First-principles data

formula	symmetry	method	remark	result
Li3Pr4CuMo8O32	C2	r2SCANh	-	volume of the unit cell (96 atoms) 1231 Å³
ilmenite CdSnO3	R-3	r2SCAN	-	volume of the unit cell (hexagonal axes, 30 atoms) 393.3 Å³; volume per atom 13.11 Å³
trigonal Fe$_{3}$MoAl$_{2}$	P3m1, No. 156	MACE-MPA-0 (machine-learned potential)	-	volume of the unit cell 77.65 Å³; number of atoms in the cell 6
monoclinic MgPbCdSnTe$_{4}$	P2/m, No. 10	MACE-MPA-0 (machine-learned potential)	-	volume of the unit cell 248.0 Å³; number of formula units Z 1; volume per atom 31.00 Å³
orthorhombic Ba$_{2}$Sn$_{3}$	Immm, No. 71	PBEsol	-	volume of the unit cell 345.6 Å³; number of atoms in the cell 10
cubic Co$_{3}$Sn$_{7}$	Im-3m, No. 229	r2SCAN	-	volume of the unit cell 771.2 Å³; number of atoms in the cell 40
tetragonal Ba$_{2}$Li$_{2}$CoO$_{2}$Se$_{2}$	I4/mmm, No. 139	PET-OMat-S (machine-learned potential)	doubtful: it relaxed to a cell whose proportions differ from the given one's by over 8%	volume of the unit cell (Z = 2) 353.9 Å³; volume per atom 19.66 Å³
cubic Al$_{3}$Au$_{4}$Sn	Im-3m, No. 229	r2SCAN	-	volume of the unit cell (Z = 2) 285.8 Å³; volume per atom 17.86 Å³
monoclinic platinum(IV) sulfide	P2$_{1}$/c, No. 14	r2SCAN+D4	-	volume of the unit cell 118.4 Å³; number of atoms in the cell 6
trigonal Si$_{3}$Ge$_{2}$Sn	P3m1, No. 156	LDA	-	volume of the unit cell (Z = 1) 134.0 Å³
trigonal titanium dichloride	P-3m1, No. 164	rev-vdW-DF2	-	volume of the unit cell 57.66 Å³; number of formula units Z 1
half-Heusler LiMgP	F-43m	r2SCAN	-	volume of the unit cell (Z = 4) 214.8 Å³
orthorhombic Cu$_{2}$HgSiS$_{4}$	Pmn2$_{1}$, No. 31	HSE06	-	volume of the unit cell (Z = 2) 312.6 Å³; volume per atom 19.54 Å³
trigonal Sn$_{2}$Zr$_{2}$S$_{7}$Se	P3m1, No. 156	rev-vdW-DF2	-	volume of the unit cell 276.3 Å³; number of formula units Z 1
monoclinic Ag$_{2}$Mg$_{2}$TeO$_{6}$	C2/m, No. 12	r2SCAN	-	volume of the unit cell 303.6 Å³; number of formula units Z 2
GaCrMo2O8	Cm	r2SCAN+U	-	volume of the unit cell (24 atoms) 294.2 Å³
BaSrNbWO6	F-43m	r2SCAN+U	-	volume of the unit cell 542.8 Å³; number of atoms in the cell 40
PbFCl-type BaFCl	-	MACE-MPA-0 (machine-learned potential)	-	volume of the unit cell 146.3 Å³; number of formula units Z 2; volume per atom 24.39 Å³
cubic TiNiCuAl	F-43m, No. 216	MS-B86bl	-	volume of the unit cell (16 atoms) 208.2 Å³
cubic Be$_{4}$FeGe	F-43m, No. 216	BEEF-vdW	-	volume of the unit cell (Z = 4) 215.1 Å³
triclinic SrCaPd$_{2}$O$_{5}$	P-1, No. 2	r2SCAN	-	volume of the unit cell (18 atoms) 263.5 Å³
Al4Rh2O9	P6322	HSE06	-	volume of the unit cell (30 atoms) 285.0 Å³; volume per atom 9.500 Å³
triclinic Ca$_{7}$Mg$_{5}$Te$_{4}$O$_{24}$	P1, No. 1	r2SCAN	-	volume of the unit cell 460.8 Å³; number of atoms in the cell 40
cubic sulphur	Pm-3m, No. 221	PBE	-	volume of the unit cell (1 atom) 17.14 Å³